Formula; Symmetry; Theory; Result
As₂In₃Sb; I4̄m2; PET-OMAD-S (machine-learned potential); cell volume V (Z = 2) 363.5 Å³
RbTlCu4Cl4I2; Pm; r²SCAN; "cell volume V 315.2 Å³; number of formula units Z 1; volume per atom 26.27 Å³"
CaCu5-type lanthanum pentanickel; -; r²SCAN; cell volume V (Z = 1) 83.82 Å³
GeSe₂Sn; Pmmm; PBEsol; "cell volume V 95.76 Å³; number of formula units Z 1"